At the r2SCAN meta-GGA level, Sc3Cu4Si4 (Immm, No. 71) shows a vibrational entropy (50 K) of 16 J/(mol K), a vibrational entropy (100 K) of 74 J/(mol K), a vibrational entropy (200 K) of 196 J/(mol K), a vibrational entropy (298 K) of 288 J/(mol K), a vibrational entropy (600 K) of 469 J/(mol K) and a vibrational entropy (1000 K) of 606 J/(mol K).